Simulation summary

LiAgAl2TeSe3 (Cm)
functional: HSE06 hybrid DFT
cell volume (16 atoms): 404.2 Å³
volume per atom: 25.26 Å³

Sn2Ge3Se2Te3 (R3m)
functional: HSE06 hybrid DFT
cell volume (hexagonal axes): 832.8 Å³
number of atoms in the cell: 30
volume per atom: 27.76 Å³

KAg2Cl3 (Immm)
functional: r2SCAN meta-GGA
cell volume (12 atoms): 289.0 Å³
volume per atom: 24.08 Å³

argutite (GeO2)
functional: DFT (PBE)
cell volume (6 atoms): 59.50 Å³

ZnAl6SiP8 (P3m1)
functional: r2SCAN meta-GGA
cell volume: 323.5 Å³
number of formula units Z: 1
volume per atom: 20.22 Å³

Al4P3N (P-43m)
functional: GFN1-xTB (tight binding)
cell volume: 153.3 Å³
number of formula units Z: 1
volume per atom: 19.17 Å³

K3Hf2ZrTe6 (Cm)
functional: MACE-MPA-0 (machine-learned potential)
cell volume: 769.7 Å³
number of formula units Z: 2

NbMo2Co3 (P-6m2)
functional: MACE-MPA-0 (machine-learned potential)
cell volume: 81.65 Å³
number of formula units Z: 1

Ca3Sb2S4Te2 (R-3m)
functional: rVV10
cell volume (hexagonal axes, 33 atoms): 888.9 Å³
volume per atom: 26.94 Å³

NaCl-type GaN
functional: WC
cell volume: 77.04 Å³
number of formula units Z: 4

NaHSe (P21/m)
functional: r2SCAN meta-GGA
cell volume (6 atoms): 116.0 Å³
volume per atom: 19.33 Å³

Zn2GaSbN4 (I-4m2)
functional: r2SCAN+rVV10
cell volume (Z = 2): 165.6 Å³

Ba2CuTeO6 (I4/mmm)
functional: r2SCAN meta-GGA
cell volume (20 atoms): 272.6 Å³

Ca3YbS4 (Pmmm)
functional: r2SCAN meta-GGA
cell volume (Z = 1): 181.1 Å³

Re3Ni (P63/mmc)
functional: r2SCAN meta-GGA
cell volume (8 atoms): 108.6 Å³
volume per atom: 13.57 Å³

LaRh2As (Cmcm)
functional: r2SCAN+rVV10
cell volume (16 atoms): 307.2 Å³

Y2NbVSe8 (I-4)
functional: vdW-DF
cell volume (24 atoms): 667.1 Å³

Ag2WS4 (I-42m)
functional: r2SCAN meta-GGA
cell volume: 357.3 Å³
number of atoms in the cell: 14

RbIrSn2 (Cmcm)
functional: r2SCAN meta-GGA
cell volume (Z = 4): 460.3 Å³

Ag2LiAsSe4 (I-4)
functional: r2SCAN meta-GGA
cell volume: 402.8 Å³
number of formula units Z: 2
volume per atom: 25.18 Å³

MgIrB (Pnma)
functional: r2SCAN+rVV10
cell volume (12 atoms): 148.3 Å³

ZrTi4N6 (Cmcm)
functional: r2SCAN meta-GGA
cell volume: 444.0 Å³
number of formula units Z: 4

Li2Ti4O9 (P-3c1)
functional: r2SCAN meta-GGA
cell volume: 308.4 Å³
number of atoms in the cell: 30
volume per atom: 10.28 Å³

In2Al2PSb3 (R3m)
functional: MACE-MPA-0 (machine-learned potential)
cell volume (hexagonal axes): 719.6 Å³
number of formula units Z: 3
volume per atom: 29.98 Å³

TlGaTe2 (I4/mcm)
functional: HSEsol
cell volume: 477.6 Å³
number of formula units Z: 4

CdCN2 (R-3m)
functional: r2SCAN+rVV10
cell volume (hexagonal axes, Z = 3): 156.1 Å³

Rb3LiPu2S6 (C2/m)
functional: r2SCAN+rVV10
cell volume: 643.4 Å³
number of formula units Z: 2

BaCu2H (P3m1)
functional: r2SCAN meta-GGA
cell volume (4 atoms): 77.96 Å³
volume per atom: 19.49 Å³

TiMo (Pmmn)
functional: r2SCAN+rVV10
cell volume (16 atoms): 254.0 Å³

SrCa2V2O8 (C2/m)
functional: r2SCAN meta-GGA
cell volume (26 atoms): 343.3 Å³

Hf2AgCu (P4mm)
functional: PET-MAD-S 1.6 (machine-learned potential)
cell volume (4 atoms): 72.19 Å³

half-Heusler ThRhSb
functional: r2SCAN+rVV10
cell volume: 298.0 Å³
number of atoms in the cell: 12